First-principles data

Task: estimate the spin-polarised G₀W₀@HSE06 (with r2SCAN+U's spin-orbit coupling added) result for monoclinic Cu3Mn2SbO6 (C2/m, #12) (start: HSE06).
Answer: band gap by G0W0 from HSE06 with spin-orbit coupling 2.67 eV, splitting of the conduction edge between the spins by G0W0 from HSE06 with spin-orbit coupling 0.00 eV and margin from the conduction edge up to the lowest empty d level by G0W0 from HSE06 with spin-orbit coupling 2.86 eV